Calculated properties

r²SCAN+rVV10 predicts that LaTl4F7 (space group C2/m, #12) has an exfoliation energy of 18.8 meV/Å², an E_exf of 61 meV/atom and an exfoliation energy without layer relaxation of 40.9 meV/Å².

r²SCAN+rVV10 gives niobium oxide dibromide (NbOBr2) (space group C2, #5) an exfoliation energy of 14.9 meV/Å², an E_exf of 51 meV/atom, a monolayer ionization potential of 5.97 eV and an electron affinity of the monolayer of 4.85 eV.

r²SCAN+rVV10 gives Ga2Mg2Se5 (space group P-3m1, #164) an exfoliation energy of 15.8 meV/Å², an E_exf of 23 meV/atom, a monolayer ionization potential of 5.30 eV, an electron affinity of the monolayer of 4.14 eV and an overall nucleus-to-nucleus thickness of the 2D sheet of 12.74 angstrom.

rev-vdW-DF2 predicts that ordered GeSe0.5S0.5 (space group Pmc2_1, #26) has an exfoliation energy of 31.0 meV/Å².